Calculated properties

Q: What does r2SCAN meta-GGA give for Al2S2Se (space group Imm2)?
A: The softest optical mode frequency at q = 0 (negative if unstable) is 63.96 cm^-1, the mean phonon thermal conductivity κph at a temperature of 300 K is 15.75 W/(m·K) and the isotopically pure lattice thermal conductivity κ_pure at room temperature, averaged over x, y and z is 16.48 W/(m·K).

Q: What does r2SCAN meta-GGA give for Al2NiY (space group Cmcm)?
A: The ω_max is 376 cm^-1, the mean vibrational frequency is 215 cm^-1, the Debye temperature from the mean lattice vibrational frequency is 413 K, the largest phonon band gap is 24 cm^-1, the vibrational zero-point energy is 40.1 meV atom⁻¹ and the specific heat capacity at constant volume cV (T = 298 K) is 0.448 J/(g K).

Q: What does MVS give for C5H9NO3S (space group P1)?
A: The directionally averaged hole effective mass (harmonic mean) is 3.314 mₑ.

Task: estimate the r2SCAN meta-GGA result for MnNb2Ta (space group P4/mmm).
Answer: mean atoms-in-molecules (AIM) charge on Ta -0.11 e, mean atoms-in-molecules (AIM) charge on Nb 0.27 e and mean atoms-in-molecules (AIM) charge on Mn -0.42 e

Task: estimate the r²SCAN+rVV10 result for GaYCa2Te5 (space group Cmc21).
Answer: VB1–VB2 splitting 0.00 eV

Q: What does r2SCAN meta-GGA give for Ga3MgSc2 (space group Fmmm)?
A: The cell volume per atom is 18.5 A^3/atom.

Q: What does r²SCAN+rVV10 shifted to the HSE06 gap give for C22H15Cl2O6P (space group P1)?
A: The refractive index for 589 nm light polarised at an angle of 32° to the a-axis is 1.73, the index of refraction at 12° to the b-axis for a wavelength of 589 nm is 1.82 and the refractive index (589 nm, nearly ⊥ ab plane) is 1.88.

Q: What does r²SCAN with spin–orbit coupling give for Zn2Rh4MnGe (space group P4/mmm)?
A: The orbital magnetic moment of rhodium with spins along c is -0.004 μ_B.

Q: What does r²SCAN+U give for Ruddlesden-Popper Co2Sr3O7?
A: The bulk modulus B0 is 131 GPa.

Task: estimate the r2SCAN meta-GGA result for CoAl2 (space group P-62m).
Answer: reflectance at 450 nm 46 %, reflectance at 550 nm 43 %, reflectance at 633 nm 46 % and reflectance at 650 nm 47 %

Task: estimate the MACE-MPA-0 (machine-learned potential) result for Al2AuCu9 (space group P-3m1).
Answer: shear sound speed (polycrystalline) 2.191 km/s and Debye temperature from elastic wave velocities 312.8 K

Task: estimate the r²SCAN+rVV10 result for amorphous Si84Al16 oxynitride with 59% N (remark: a learned potential made the glass; this method failed its lab check; its conductivities tend to be low).
Answer: diffuson thermal conductivity (Allen-Feldman) at room temperature 1.27 W/(m·K) and thermal diffusivity at room temperature 0.614 mm²/s

Q: What does r²SCAN+U+rVV10 give for MoTl2RbCl8 (space group P2/m)?
A: The average atomic basin volume of rubidium from Bader analysis is 27.5 Å3, the average atomic basin volume of thallium from Bader analysis is 25.1 Å3, the average atomic basin volume of molybdenum from Bader analysis is 13.4 Å3 and the average atomic basin volume of chlorine from Bader analysis is 30.3 Å3.

Task: estimate the GGA-PBEsol result for a (100)-oriented surface of IrMnBaAs2 (space group I-4m2) (7.9 Å slab) (remark: not the ground state).
Answer: magnetic moment 0.54 Bohr magnetons per atom

Task: estimate the GGA-PBEsol result for PbHgAu2Te4 (space group I-42m) (remark: without LO-TO splitting).
Answer: maximum zone-center phonon frequency (no LO-TO splitting) 143 cm^-1

Task: estimate the r2SCAN meta-GGA result for NbIr3/6H-SiC(0001).
Answer: interface energy per unit area 1.43 J/m^2